Crystal; Space group; Case; Method; Result
AgScSe2; P-3m1; electron carriers; HSE06+SOC; "peak relaxation-time-normalized power factor at 300 K 14 ×10¹⁰ W/(m K² s); peak relaxation-time-normalized power factor at 600 K 44 ×10¹⁰ W/(m K² s); peak relaxation-time-normalized power factor at 900 K 79 ×10¹⁰ W/(m K² s)"
chalcopyrite cadmium tin arsenide; -; -; MS2; "C33 72.0 GPa; C44 31.5 GPa; C66 31.4 GPa"
GaC3NH12; R3m; -; r²SCAN+rVV10; "mean atoms-in-molecules (AIM) charge on N -1.14 e; mean atoms-in-molecules (AIM) charge on H -0.07 e; mean atoms-in-molecules (AIM) charge on Ga 1.17 e; mean atoms-in-molecules (AIM) charge on C 0.28 e"
Cu5Au2Zn2; C2; -; r2SCAN; enthalpy of formation -0.08 eV per atom
W3Os2SiC; Fd-3m; -; PBEsol; "shear modulus G 141 GPa; E 374 GPa"
Y6CO2N3; C2/m; -; r2SCAN; "yttrium 4d occupation number per atom 1.6; DOS-weighted average of E − EF over occupied Y 4d states -3.63 eV; carbon 2p occupation number per atom 3.4; DOS-weighted average of E − EF over occupied C 2p states -2.01 eV; oxygen 2p occupation number per atom 4.9; DOS-weighted average of E − EF over occupied O 2p states -5.68 eV"
Ca3Ta3WN8; R-3m; -; r2SCAN; average interband dielectric loss factor ε″ over the 800–2500 nm band 4.7
Zn2W3O8; P6_3mc; -; r2SCAN; enthalpy of formation -1.98 eV per atom